Simulation summary

compound & space group & theory & result \\
\hline
SnAs4Se7 & P-3m1 & DFT (LDA) & volume of the unit cell (12 atoms) 264.4 Å³ \\
ICl (iodine chloride) & P2$_{1}$/c & r2SCAN+D4 & volume of the unit cell (16 atoms) 558.2 Å³ \\
C$_{8}$H$_{6}$Te$_{2}$ & P2$_{1}$/c & rVV10 & conventional cell volume (Z = 2) 427.1 Å³ \\
In$_{3}$SbTe$_{2}$ (IST) & Immm & rev-vdW-DF2 & unit cell volume 363.5 Å³; number of atoms in the cell 12 \\
HfTiInN & P$\bar{3}$m1 & DFT (r2SCAN) & conventional cell volume 124.6 Å³; number of formula units Z 2 \\
Hf$_{3}$TiP$_{5}$ & Cm & DFT-PBEsol & cell volume 329.0 Å³; number of formula units Z 2 \\
CdGa$_{2}$HfO$_{6}$ & P$\bar{3}$m1 & DFT (r2SCAN) & volume of the unit cell (10 atoms) 117.5 Å³; volume per atom 11.75 Å³ \\
Mn$_{2}$O$_{3}$ (manganese sesquioxide) & P$\bar{3}$1c & r2SCAN+U & unit cell volume (Z = 4) 206.8 Å³ \\
Co$_{3}$Cu$_{3}$Al$_{2}$ & R$\bar{3}$m & EAM (force field) & volume of the unit cell (hexagonal axes) 300.2 Å³; number of atoms in the cell 24; volume per atom 12.51 Å³ \\
BeAl$_{2}$SiO$_{6}$ & P$\bar{1}$ & DFT (r2SCAN) & unit cell volume (20 atoms) 171.0 Å³ \\
GaAl$_{2}$BP$_{4}$ & Pmm2 & WC & volume of the conventional unit cell 144.2 Å³; number of atoms in the cell 8 \\
delafossite YCuO2 & R-3m & PET-MAD-S 1.6 (machine-learned potential) & volume of the conventional unit cell (hexagonal axes, Z = 3) 183.6 Å³ \\
Ga$_{3}$In$_{2}$P$_{5}$ & R3m & PET-OMAD-S (machine-learned potential) & volume of the unit cell (hexagonal axes, 30 atoms) 666.4 Å³ \\
TiNbAl$_{4}$ & Amm2 & DFT-PBE & unit cell volume 193.0 Å³; number of formula units Z 2 \\
IrPtCuGa & F$\bar{4}$3m & r2SCAN+rVV10+SOC & cell volume V (Z = 4) 214.9 Å³ \\
Y13N15 & Cmmm & DFT (r2SCAN) & unit cell volume 860.2 Å³; number of formula units Z 2 \\
CaY$_{2}$Pt$_{2}$Au & I4mm & OFR2 & conventional cell volume (24 atoms) 513.1 Å³ \\
Hf2PS & P-6m2 & DFT-PBEsol & volume of the conventional unit cell (4 atoms) 69.04 Å³ \\
CsZn4P3 & P4/mmm, No. 123 & DFT (r2SCAN) & unit cell volume 171.4 Å³; number of atoms in the cell 8 \\
Cd$_{4}$Al$_{3}$GaBi$_{4}$Te$_{4}$ & R3m & SevenNet-0 (machine-learned potential) & unit cell volume (hexagonal axes) 1688 Å³; number of atoms in the cell 48 \\
CsMnI$_{3}$ (cesium manganese iodide) & Pm$\bar{3}$m & PET-OMat-S (machine-learned potential) & conventional cell volume 201.4 Å³; number of formula units Z 1 \\
Rb$_{2}$Si$_{4}$O$_{9}$ & P$\bar{1}$ & r2SCAN0 & cell volume (30 atoms) 513.9 Å³ \\
hcp Cd & P63/mmc & DFT (LDA) & unit cell volume (2 atoms) 40.03 Å³ \\
MgSn$_{8}$ & I4/mmm & DFT-PBEsol & volume of the conventional unit cell 463.7 Å³; number of formula units Z 2; volume per atom 25.76 Å³ \\
LaYCo2CSi2 & Cm & PET-OMat-S (machine-learned potential) & cell volume V 229.6 Å³; number of formula units Z 2; volume per atom 16.40 Å³ \\
LaCuOS (lanthanum copper oxysulfide) & P4/nmm & vdW-DF3-opt2 & unit cell volume 132.7 Å³; number of atoms in the cell 8 \\
Ba$_{2}$InSn$_{7}$ & P$\bar{4}$m2 & DFT (r2SCAN) & unit cell volume (Z = 1) 324.5 Å³ \\
YGaAl2N4 & Pmm2 & DFT-PBEsol & unit cell volume (Z = 1) 82.54 Å³ \\
Ti$_{4}$MnCo & Cmmm & DFT-PBEsol & unit cell volume 165.5 Å³; number of atoms in the cell 12; volume per atom 13.79 Å³ \\
CaF2-type PtGa$_{2}$ & - & PET-OMAD-S (machine-learned potential) & cell volume (Z = 4) 207.4 Å³; volume per atom 17.28 Å³ \\
brownmillerite-type Ca$_{2}$MnGaO$_{5}$ & Ima2 & DFT (r2SCAN) & unit-cell volume (Z = 4) 439.2 Å³; volume per atom 12.20 Å³ \\
Rb6BiAsS8 & P-43m & MACE-MPA-0+D3(BJ) (machine-learned potential) & unit-cell volume (Z = 1) 508.5 Å³ \\